compound, symmetry, theory, remark, result
hexagonal CrN2 (chromium dinitride), "P-6m2, #187", MACE-MPA-0+D3(BJ) (machine-learned potential), -, unit cell volume 23.45 Å³; number of formula units Z 1
monoclinic KCu4MgV3O13, "P2_1/m, #11", r2SCAN+U, -, volume of the conventional unit cell (Z = 2) 529.8 Å³; volume per atom 12.04 Å³
monoclinic palladium nickel germanide (PdNi3Ge4), "Pm, #6", MACE-MPA-0 (machine-learned potential), -, unit cell volume 115.4 Å³; number of formula units Z 1
Sc2CrMn2Fe, C2/m, MACE-MPA-0 (machine-learned potential), -, conventional cell volume 173.9 Å³; number of formula units Z 2
tetragonal barium rhodium phosphide (BaRh2P2), "I4/mmm, #139", MACE-MPA-0 (machine-learned potential), -, unit cell volume 205.7 Å³; number of formula units Z 2; volume per atom 20.57 Å³
hexagonal yttrium antimonide (YSb2), "P6/mmm, #191", revTPSS, -, conventional cell volume 78.96 Å³; number of formula units Z 1
orthorhombic Sc-Pd-Au compound ScPd2Au, "Pmmn, #59", DFT (r2SCAN), -, unit cell volume (Z = 2) 131.9 Å³
CsCl-type CdLa, "Pm-3m, #221", r2SCAN+SOC, -, cell volume 60.76 Å³; number of formula units Z 1
monoclinic cadmium strontium tungsten oxide (Cd2SrWO6), "C2/m, #12", r2SCAN+D3(BJ), -, unit cell volume (20 atoms) 273.6 Å³; volume per atom 13.68 Å³
perovskite KNiF3, Pm-3m, RPBE, doubtful, unit cell volume 69.30 Å³; number of atoms in the cell 5
Pb2MnWO6, P21/c, LC-ωPBE, not the ground state; doubtful, cell volume V 261.9 Å³; number of atoms in the cell 20
Ta5C3N3, C2/m, DFT (r2SCAN), -, volume of the conventional unit cell (44 atoms) 507.8 Å³
tetragonal potassium lead mercury telluride (K2PbHgTe4), "I-42m, #121", r2SCAN+rVV10, -, conventional cell volume 542.9 Å³; number of atoms in the cell 16
Pt3TlAs, P4mm, DFT (r2SCAN), -, cell volume (5 atoms) 94.55 Å³
orthorhombic sodium aluminum hafnium oxide (NaAlHfO4), "Pnma, #62", hybrid DFT (HSE06), -, volume of the conventional unit cell 339.4 Å³; number of atoms in the cell 28
monoclinic Rh-Co-Au compound RhCoAu2, "C2/m, #12", DFT-PBEsol, -, unit cell volume (Z = 2) 117.7 Å³
Zr6IrSb2, P-62m, PET-OMat-S (machine-learned potential), -, cell volume 197.9 Å³; number of atoms in the cell 9; volume per atom 21.99 Å³
ilmenite cadmium titanate, -, LAK, -, unit cell volume (hexagonal axes) 368.5 Å³; number of atoms in the cell 30; volume per atom 12.28 Å³
tetragonal Bi2O2Te (bismuth oxytelluride), "I4/mmm, #139", DFT (r2SCAN), -, cell volume (10 atoms) 203.5 Å³
cubic sodium lithium antimonide (NaLi2Sb), "Fm-3m, #225", DFT (r2SCAN), -, volume of the conventional unit cell 315.4 Å³; number of formula units Z 4
orthorhombic Ti2Mo2CN, "Imm2, #44", DFT-PBEsol, -, cell volume V 148.2 Å³; number of formula units Z 2; volume per atom 12.35 Å³
hexagonal titanium rhenium nitride (TiRe4N3), "P-6m2, #187", DFT (r2SCAN), -, unit-cell volume (Z = 1) 87.52 Å³
orthorhombic Ba-Ag-Ga compound BaAgGa2, "Cmcm, #63", r2SCAN+SOC, -, cell volume 403.7 Å³; number of atoms in the cell 16; volume per atom 25.23 Å³
tetragonal Cd2GeO4 (cadmium orthogermanate), "I-42m, #121", B1WC, -, unit-cell volume 224.9 Å³; number of formula units Z 2